First-principles data

compound  symmetry  functional  remark  bulk over shear modulus  longitudinal sound speed [km/s]  transverse sound speed [km/s]  mean sound speed [km/s]  Debye temperature [K]  minimum lattice thermal conductivity [W/(m K)]
calcium zinc fluoride Ca$_2$ZnF$_8$  P-1, #2  DFT (r2SCAN)  -  2.78  5.45  2.68  3.01  379  1.1
SrAu3Al3  Pmmn  DFT (r2SCAN)  metallic, and in good metals electrons carry most of the heat  2.72  3.92  1.95  2.18  241  0.60
Mg$_4$Te$_3$S  Pmn2$_1$, #31  r2SCAN+rVV10  -  3.04  4.21  2.01  2.26  216  0.47
magnesium vanadium rhodium boride Mg$_2$VRh$_5$B$_2$  P4/mbm, #127  DFT (r2SCAN)  metallic, and in good metals electrons carry most of the heat  2.15  6.36  3.41  3.80  485  1.3
yttrium tin phosphide Y$_8$Sn$_5$P  I-4, #82  DFT (r2SCAN)  metallic, and in good metals electrons carry most of the heat  1.91  4.37  2.43  2.70  266  0.56
manganese cobalt arsenide MnCo$_3$As$_4$  P2/m, #10  DFT (r2SCAN)  metallic, and in good metals electrons carry most of the heat  1.77  5.09  2.89  3.21  391  1.0
Cs$_2$RbBAs$_2$  C2/c, #15  r2SCAN+rVV10  -  2.36  2.60  1.35  1.51  135  0.27
Sr$_2$FeO$_3$Br  P4/nmm, #129  r2SCAN+U+rVV10  -  1.43  4.65  2.79  3.09  360  0.87